* tetragonal Ta5Si3: r2SCAN+D3 cell volume V (32 atoms) 498.9 Å³
* SrMn(CO3)2 in P-31c, #163: r2SCAN+U cell volume V 243.8 Å³, number of formula units Z 2
* ordered Cs0.75Li0.25Pb in Cmcm, #63: DFT (r2SCAN) cell volume V 1520 Å³, number of atoms in the cell 32
* Ba2Mg6Si2Ge in Ima2, #46: DFT (r2SCAN) cell volume V 1144 Å³, number of formula units Z 4, volume per atom 26.00 Å³